{"formula": "tungsten indium gallium oxide W₂InGaO₈", "sg": "Imm2", "xc": "r²SCAN+rVV10", "unit cell volume [Å³]": 269.7, "number of formula units Z": 2, "volume per atom [Å³]": 11.24}
{"formula": "Sc-Os compound Sc₂Os", "sg": "I4/mmm", "xc": "r2SCAN", "conventional cell volume [Å³]": 121.3, "number of formula units Z": 2}
{"formula": "tin sulfide SnS₂", "sg": "P4₂/mnm", "xc": "PBEsol", "cell volume (6 atoms) [Å³]": 139.5}
{"formula": "euclase (BeAlSiO₄(OH))", "xc": "r2SCAN", "conventional cell volume (36 atoms) [Å³]": 312.1}
{"formula": "sodium platinum silver germanide NaPtAgGe₂", "sg": "I4̄m2", "xc": "SevenNet-0 (machine-learned potential)", "unit cell volume (10 atoms) [Å³]": 200.9}
{"formula": "orthorhombic LaTaO₄", "xc": "SevenNet-0 (machine-learned potential)", "volume of the unit cell [Å³]": 337.8, "number of atoms in the cell": 24}
{"formula": "barium lead rhodium germanide BaPbRhGe₂", "sg": "Fmm2", "xc": "HSE06", "volume of the unit cell (20 atoms) [Å³]": 470.4}
{"formula": "Ti-Cu compound TiCu", "sg": "Pnma", "xc": "EAM (force field)", "remark": "doubtful: it relaxed to a cell whose proportions differ from the given one's by over 8%", "cell volume (Z = 4) [Å³]": 118.4}
{"formula": "magnesium cadmium germanide Mg₃CdGe₂", "sg": "Pn3̄m", "xc": "r2SCAN", "conventional cell volume (12 atoms) [Å³]": 262.2}
{"formula": "Na2Ba2(O2)3", "sg": "I213", "xc": "r2SCAN", "unit-cell volume [Å³]": 646.0, "number of atoms in the cell": 40}
{"formula": "Sr₂GeSe₄", "sg": "Ama2", "xc": "r²SCAN+rVV10", "cell volume V [Å³]": 804.4, "number of formula units Z": 4}
{"formula": "H2Mn2O3", "sg": "P-3m1", "xc": "sX-LDA", "remark": "not the ground state", "unit cell volume (7 atoms) [Å³]": 65.06}
{"formula": "Cu-Al compound Cu₄Al", "sg": "P2₁/m", "xc": "r2SCAN", "volume of the unit cell [Å³]": 119.2, "number of atoms in the cell": 10, "volume per atom [Å³]": 11.92}
{"formula": "magnesium neodymium silicide Mg₂NdSi₂", "sg": "P4/mmm", "xc": "r2SCAN", "unit-cell volume [Å³]": 105.8, "number of atoms in the cell": 5}
{"formula": "La3Ni3Si", "sg": "C2/m", "xc": "r2SCAN", "unit-cell volume [Å³]": 615.2, "number of atoms in the cell": 28}
{"formula": "Yb-Pt compound YbPt", "sg": "Pm3̄m", "xc": "HSE06", "cell volume V [Å³]": 42.45, "number of atoms in the cell": 2, "volume per atom [Å³]": 21.23}
{"formula": "Ti₃C₂S", "sg": "P6₃/mmc", "xc": "r2SCAN", "volume of the conventional unit cell (Z = 2) [Å³]": 140.2, "volume per atom [Å³]": 11.68}
{"formula": "Ga₄SnSb₂Te", "sg": "I4̄2m", "xc": "r²SCAN+rVV10+SOC", "unit cell volume (Z = 2) [Å³]": 463.4}
{"formula": "Mg₂Cu₃S₄Te", "sg": "R3m", "xc": "HSE06", "volume of the conventional unit cell (hexagonal axes) [Å³]": 634.4, "number of formula units Z": 3}
{"formula": "SnSi3", "sg": "P3m1", "xc": "PW91", "unit cell volume [Å³]": 97.53, "number of atoms in the cell": 4, "volume per atom [Å³]": 24.38}
{"formula": "Ti-Rh-In compound TiRh₂In", "sg": "P4/mmm", "xc": "PBEsol", "volume of the unit cell (Z = 1) [Å³]": 61.46}
{"formula": "rock-salt LaS", "xc": "PBE+D3(BJ)", "volume of the conventional unit cell [Å³]": 196.5, "number of atoms in the cell": 8}
{"formula": "strontium calcium aluminum oxide SrCa₂Al₄O₉", "sg": "R32", "xc": "MACE-MPA-0+D3(BJ) (machine-learned potential)", "unit cell volume (hexagonal axes, Z = 3) [Å³]": 508.8}
{"formula": "titanium vanadium indium germanide TiV₃In₂Ge₂", "sg": "P3m1", "xc": "PET-OMat-S (machine-learned potential)", "unit cell volume [Å³]": 144.7, "number of formula units Z": 1}